First-principles data

GaPt5Y2 [I4mm] by r2SCAN -> unscreened Drude plasma energy 3.36 eV, lowest plasmon excitation energy 12.68 eV, −Re(ε)/Im(ε) at a wavelength of 633 nm 0.00, total solar absorptance of an opaque surface 40 %, light transmittance τ_v of a 10 nm layer 16 %, hyperbolic bandwidth 0.00 eV
BiLa4Te7 [P-4m2] by r²SCAN+rVV10 -> absorption cross section per unit volume of a small sphere in water from 400 to 700 nm 11 μm²/μm³, absorption cross section per unit volume of a small sphere in water from 700 to 1350 nm 14 μm²/μm³
NbSe2 [P42/mnm], at 2.5 GPa by HSE06 -> calculated bandgap 0.00 eV [observed: NbSe2 (trigonal prismatic polymorph) at ambient pressure: band gap = 0 eV (a metal, no gap)]
EuBr2·6H2O [P321] by r²SCAN+rVV10 -> calculated E_g^dir 0.21 eV